First-principles data

Ba2VO4 (Pnma) | r2SCAN+U | electron effective mass m* 4.00 m0
Sr2PdCu2 (C2/m) | DFT-r2SCAN | optical dielectric constant (real part, 633 nm) -2.2 | imaginary part of the dielectric function at 633 nm 11
Au2ZnGe (Fm-3m) | DFT-HSE06 (remark: doubtful: it includes the strain energy of another functional's geometry) | enthalpy of formation 0.1 eV atom⁻¹
trigonal BaGeTeO6 (No. 163) | DFT-r2SCAN | average self-force constant of Ba 90 N/m | average self-force constant of Ge 425 N/m | average self-force constant of Te 765 N/m | average self-force constant of O 245 N/m
rhombohedral V5Ga2C3 (No. 166) | DFT-r2SCAN | volume 11 Å³ per atom
rhombohedral RhF3 (No. 167) | DFT-HSE06 | calculated band gap 3.1 eV
hexagonal VMo3Ru4 (No. 187) | vdW-DF-C09 | net magnetization 0.1 μB per atom
orthorhombic PtZn2 (No. 71) | DFT-r2SCAN | color coordinate L* 82 | color coordinate a* 0.00 | yellowness (b*) 14 | metric chroma C*ab 14